{"compound": "Cu2 Ga1 In1 Se4", "space_group": "I-4, tetragonal", "method": "HSE06 + spin-orbit coupling", "undoped Seebeck coefficient with scattering by density of states (600 K) [μV/K]": -847, "undoped Seebeck coefficient with scattering by density of states (900 K) [μV/K]": -555}
{"compound": "Ho2Ge2O7 pyrochlore", "method": "r2SCAN", "remark": "4f levels left out", "calculated least direct gap [eV]": 4.36}
{"compound": "ordered GeTe0.25Se0.75", "space_group": "R3m, rhombohedral", "method": "r²SCAN + spin-orbit coupling", "remark": "The undoped crystal's own electrons and holes change the coefficient by 10 μV/K or more up to 10¹⁸ per cm³ at 300 K, up to 10¹⁹ at 600 K and up to 10²⁰ at 900 K, and the second set's often at heavier doping and lower temperature too. Those values hang on the gap, and on giving electrons and holes the same relaxation time. r2SCAN usually makes a gap too narrow. HSE06 gives these bands a gap of 0.21 eV", "undoped conductivity over relaxation time (300 K) [×10¹⁸ per Ω m s]": 0.14, "undoped conductivity over relaxation time (600 K) [×10¹⁸ per Ω m s]": 1.3, "undoped conductivity over relaxation time (900 K) [×10¹⁸ per Ω m s]": 3.7}
{"compound": "P1 S4 Sc8 Se3", "space_group": "R-3m, rhombohedral", "method": "r2SCAN", "electrons per atom (filled shells, S 3p)": 4.8, "band centre from the Fermi level (filled shells, S 3p) [eV]": -5.65}
{"compound": "Al4 As1 N1 P2", "space_group": "Pmm2, orthorhombic", "method": "GFN1-xTB (tight binding)", "bulk modulus [GPa]": 73}
{"compound": "Cs1 O4 P1 Zn1", "space_group": "Pnma, orthorhombic", "method": "r2SCAN", "formation energy [eV per atom]": -2.30}
{"compound": "Al5 Ca1 Pd3", "space_group": "Cmcm, orthorhombic", "method": "r2SCAN", "width of hyperbolic range [eV]": 0.00, "mean interband ε2 from 800 to 2500 nm": 42}
{"compound": "Co1 Ga5 Li1", "space_group": "P4/mmm, tetragonal", "method": "r2SCAN", "reflectance (450 nm) [%]": 60, "reflectance (550 nm) [%]": 59, "reflectance (633 nm) [%]": 63, "reflectance (650 nm) [%]": 63}